Simulation summary

compound  space group  functional  result  measured
CsCl-type AlNi  -  r2SCAN  direction-averaged coefficient of linear thermal expansion (CLTE) at room temperature 11.4 ppm/K; mean coefficient of linear thermal expansion from 300 to 1000 K 12.4 ppm/K; full-QHA average linear expansion coefficient α at room temperature 12.0 ppm/K; electronic contribution to the thermal expansion coefficient 0.1 ppm/K; thermodynamic Gruneisen parameter (300 K) 1.86; thermal pressure coefficient γV at room temperature 5.9 MPa/K  linear thermal expansion coefficient 15.1 10⁻⁶/K (B2 (CsCl type))
triclinic MgO7S2  P-1  r2SCAN  direction-averaged coefficient of linear thermal expansion (CLTE) at room temperature 8.8 ppm/K; mean coefficient of linear thermal expansion from 300 to 1000 K 10.7 ppm/K; full-QHA average linear expansion coefficient α at room temperature 8.9 ppm/K; thermodynamic Gruneisen parameter (300 K) 0.50; thermal pressure coefficient γV at room temperature 0.96 MPa/K; zero-point volume expansion 1.07 % of volume  -